Computed values

rhombohedral CrCl₃
functional: r²SCAN+U+rVV10
site-averaged Cr spin moment (incl. induced contributions): 3 Bohr magnetons

orthorhombic CoV₂Si (space group Ama2)
functional: r²SCAN
site-averaged Co spin moment (incl. induced contributions): 0.91 Bohr magnetons

rhombohedral MnZn₄Se₅ (space group R3m)
functional: r²SCAN
site-averaged Mn spin moment (incl. induced contributions): 4.87 Bohr magnetons

rhombohedral ZrCoF₆
functional: r²SCAN+U
site-averaged Co spin moment (incl. induced contributions): 3 Bohr magnetons